Simulation summary

When cubic Sr2ZrTiO6 (space group Fm-3m, no. 225) is calculated with DFT (PBEsol), the cell volume is 520.6 Å³ and the number of formula units Z is 4.
We ran DFT (r2SCAN) on monoclinic PtTe5 (space group P2/m, no. 10) and found that its cell volume is 180.8 Å³, its number of formula units Z is 1 and its volume per atom is 30.13 Å³.
When tetragonal titanium(II) hydride is calculated with DFT (r2SCAN), the cell volume is 42.73 Å³ and the number of formula units Z is 2.
When La2AlSi2 (space group Immm) is calculated with r²SCAN+SOC, the cell volume is 235.8 Å³, the number of formula units Z is 2 and the volume per atom is 23.58 Å³.
When BaSeAs2O8 (space group C2/m) is calculated with DFT (PBEsol), the cell volume (Z = 2) is 360.6 Å³.
We ran DFT (PBEsol) on rhombohedral BiTlF6 (space group R-3, no. 148) (remark: doubtful) and found that its cell volume (hexagonal axes, Z = 3) is 464.8 Å³ and its volume per atom is 19.36 Å³.
We ran optB88-vdW on tetragonal BaZn3In (space group I4mm, no. 107) and found that its cell volume is 238.6 Å³ and its number of atoms in the cell is 10.
When Ra2CaSeO6 (space group Fm-3m) is calculated with DFT (PBEsol), the cell volume is 569.3 Å³, the number of atoms in the cell is 40 and the volume per atom is 14.23 Å³.
When trigonal CaZn2P2 (space group P-3m1, no. 164) is calculated with r²SCAN+rVV10, the cell volume (Z = 1) is 93.90 Å³ and the volume per atom is 18.78 Å³.
We ran DFT-LDA on hexagonal MoRu (space group P-6m2, no. 187) and found that its cell volume (Z = 1) is 28.24 Å³ and its volume per atom is 14.12 Å³.
We ran PET-MAD-S 1.6+D3(BJ) (machine-learned potential) on trigonal Bi4P2Se3 (space group P-3m1, no. 164) and found that its cell volume is 240.2 Å³ and its number of formula units Z is 1.
When orthorhombic NbOsB (space group Pmma, no. 51) is calculated with DFT (r2SCAN), the cell volume (Z = 6) is 221.4 Å³.
We ran EAM (force field) on tetragonal PtCuAl4 (space group I422, no. 97) and found that its cell volume (Z = 2) is 194.3 Å³.
When Sr2NI (space group R-3m) is calculated with HSE06+D3, the cell volume (hexagonal axes, Z = 3) is 305.5 Å³.
When trigonal SrSWO6 (space group P3, no. 143) is calculated with DFT (r2SCAN), the cell volume is 129.6 Å³, the number of atoms in the cell is 9 and the volume per atom is 14.40 Å³.
We ran DFT (r2SCAN) on monoclinic TlCoRhSe3 (space group P21/m, no. 11) and found that its cell volume (12 atoms) is 271.8 Å³ and its volume per atom is 22.65 Å³.
When cubic Ta6WMnFe8Sb8 (space group F-43m, no. 216) is calculated with DFT (r2SCAN), the cell volume (Z = 4) is 1645 Å³.
When tetragonal WMn2B2 (space group I4/m, no. 87) is calculated with DFT (r2SCAN), the cell volume is 398.8 Å³ and the number of atoms in the cell is 40.
When Nb2CoCu (space group I4/mmm) is calculated with DFT (PBEsol), the cell volume is 225.8 Å³ and the number of formula units Z is 4.
When tetragonal Fe7Ni2Al (space group P4/mmm, no. 123) is calculated with DFT (r2SCAN), the cell volume is 116.6 Å³, the number of formula units Z is 1 and the volume per atom is 11.66 Å³.
When cubic LiPtSn (space group F-43m, no. 216) is calculated with SevenNet-l3i5 (machine-learned potential), the cell volume is 238.9 Å³ and the number of atoms in the cell is 12.
We ran DFT-LDA on orthorhombic U2MoWB8 (space group Amm2, no. 38) (remark: doubtful) and found that its cell volume is 241.1 Å³, its number of formula units Z is 2 and its volume per atom is 10.05 Å³.
We ran SCAN on monoclinic Sn2SiGeS4Se4 (space group C2, no. 5) and found that its cell volume is 664.7 Å³, its number of formula units Z is 2 and its volume per atom is 27.69 Å³.
We ran WC on monoclinic Zr3Si3N8 (space group Pm, no. 6) and found that its cell volume is 190.4 Å³ and its number of formula units Z is 1.
When orthorhombic ordered In0.5Ga0.5As (space group Aem2, no. 39) is calculated with DFT (r2SCAN), the cell volume (32 atoms) is 815.1 Å³.
We ran DFT-LDA on Cd2Hg8S8TeSe (space group Pm) and found that its cell volume (20 atoms) is 517.2 Å³.
We ran r²SCAN+rVV10 on Ba2RuAuN (space group P4/mmm) and found that its cell volume (Z = 1) is 122.8 Å³.
We ran r²SCAN+D4 on parascandolaite (potassium trifluoromagnesate) and found that its cell volume (Z = 1) is 62.75 Å³.
When trigonal Li2Ti4N5 (space group P-3m1, no. 164) is calculated with DFT (r2SCAN), the cell volume is 117.2 Å³, the number of formula units Z is 1 and the volume per atom is 10.65 Å³.
We ran PET-OMAD-S (machine-learned potential) on anhydrite (anhydrous calcium sulfate) (space group Cmcm, no. 63) and found that its cell volume is 303.2 Å³ and its number of atoms in the cell is 24.
When monoclinic Cu16In7SbO32 (space group C2, no. 5) is calculated with DFT (r2SCAN), the cell volume (112 atoms) is 1156 Å³.
When tetragonal ScHfWO6 (space group P42nm, no. 102) is calculated with r²SCAN+U, the cell volume (18 atoms) is 215.6 Å³.